| Formula | Theory | Remark | Result |
|---|---|---|---|
| interface of Ga$_{0.5625}$In$_{0.4375}$P with Ga$_{0.6875}$In$_{0.3125}$P on GaAs(001) | HSE06 with spin–orbit coupling | - | conduction-band edge of the second layer above that of the first layer 0.075 eV; valence-band edge of the first layer above that of the second layer -0.070 eV; calculated band gap E$_g$ of the first layer 1.955 eV; calculated band gap E$_g$ of the second layer 1.960 eV |
| interface of In$_{0.8125}$Al$_{0.1875}$As$_{0.4375}$P$_{0.5625}$ with Al$_{0.1875}$In$_{0.8125}$P on GaAs$_{0.625}$Sb$_{0.375}$(001) | HSE06 with spin–orbit coupling | - | conduction-band edge of the second layer above that of the first layer 0.208 eV; valence-band edge of the first layer above that of the second layer 0.275 eV; calculated band gap E$_g$ of the first layer 1.314 eV; calculated band gap E$_g$ of the second layer 1.797 eV |
| interface of Al$_{0.1875}$In$_{0.8125}$P with InP$_{0.9375}$As$_{0.0625}$ on InP(110) | HSE06 with spin–orbit coupling | - | conduction-band edge of the second layer above that of the first layer -0.201 eV; valence-band edge of the first layer above that of the second layer -0.099 eV; calculated band gap E$_g$ of the first layer 1.614 eV; calculated band gap E$_g$ of the second layer 1.313 eV |
| interface of Ga0.6875In0.3125P with Ga0.0625Al0.9375As on Ga0.6875In0.3125P(001) | HSE06 with spin–orbit coupling | - | conduction-band edge of the second layer above that of the first layer -0.272 eV; valence-band edge of the first layer above that of the second layer -0.019 eV; calculated band gap E$_g$ of the first layer 2.141 eV; calculated band gap E$_g$ of the second layer 1.850 eV |
| interface of Cd$_{0.5625}$Zn$_{0.4375}$Se with Cd$_{0.4375}$Hg$_{0.5625}$S on InP(110) | HSE06 with spin–orbit coupling | - | conduction-band edge of the second layer above that of the first layer -0.769 eV; valence-band edge of the first layer above that of the second layer 0.129 eV; calculated band gap E$_g$ of the first layer 1.68 eV; calculated band gap E$_g$ of the second layer 1.04 eV |
| interface of Si$_{0.78125}$Ge$_{0.125}$Sn$_{0.09375}$ with Ge$_{0.53125}$Si$_{0.46875}$ on Ge(001) | HSE06 with spin–orbit coupling | - | conduction-band edge of the second layer above that of the first layer 0.151 eV; valence-band edge of the first layer above that of the second layer -0.0932 eV; calculated band gap E$_g$ of the first layer 0.623 eV; calculated band gap E$_g$ of the second layer 0.681 eV |
| interface of Ge with Ge$_{0.40625}$Si$_{0.59375}$ on Si$_{0.25}$Ge$_{0.75}$(110) | HSE06 with spin–orbit coupling | - | conduction-band edge of the second layer above that of the first layer -0.183 eV; valence-band edge of the first layer above that of the second layer 0.479 eV; calculated band gap E$_g$ of the first layer 0.646 eV; calculated band gap E$_g$ of the second layer 0.942 eV |
| interface of Ga$_{0.875}$In$_{0.125}$As with Al$_{0.1875}$Ga$_{0.8125}$As$_{0.75}$Sb$_{0.25}$ on GaAs(001) | HSE06 with spin–orbit coupling | - | conduction-band edge of the second layer above that of the first layer 0.326 eV; valence-band edge of the first layer above that of the second layer -0.225 eV; calculated band gap E$_g$ of the first layer 1.09 eV; calculated band gap E$_g$ of the second layer 1.19 eV |
| interface of Ga0.75In0.25Sb with In0.3125Al0.5625Ga0.125Sb on Ga0.75In0.25Sb(001) | HSE06 with spin–orbit coupling | - | conduction-band edge of the second layer above that of the first layer 0.624 eV; valence-band edge of the first layer above that of the second layer 0.215 eV; calculated band gap E$_g$ of the first layer 0.320 eV; calculated band gap E$_g$ of the second layer 1.160 eV |
| interface of β-Ga1.75Al0.25O3 with β-In0.5Al1.5O3 on β-Ga1.75Al0.25O3(010) | a dielectric-dependent hybrid with spin–orbit coupling | - | conduction-band edge of the second layer above that of the first layer 0.549 eV; calculated band gap E$_g$ of the first layer 5.310 eV; calculated band gap E$_g$ of the second layer 6.114 eV |
| interface of In$_{0.25}$Al$_{0.75}$As$_{0.875}$Sb$_{0.125}$ with InAs on InP(001) | HSE06 with spin–orbit coupling | - | conduction-band edge of the second layer above that of the first layer -1.011 eV; valence-band edge of the first layer above that of the second layer -0.325 eV; calculated band gap E$_g$ of the first layer 1.655 eV; calculated band gap E$_g$ of the second layer 0.319 eV |
| In0.0625Al0.9375Sb/InAs0.9375Sb0.0625 on GaSb(001) | HSE06 with spin–orbit coupling | - | conduction-band edge of the second layer above that of the first layer -1.385 eV; valence-band edge of the first layer above that of the second layer 0.191 eV; calculated band gap E$_g$ of the first layer 1.402 eV; calculated band gap E$_g$ of the second layer 0.208 eV |
| interface of SrHf0.25Zr0.75O3 with BaZrO3 on SrHf0.25Zr0.75O3(001) | a dielectric-dependent hybrid with spin–orbit coupling | this method failed a lab check: barrier for electrons | conduction-band edge of the second layer above that of the first layer -0.618 eV |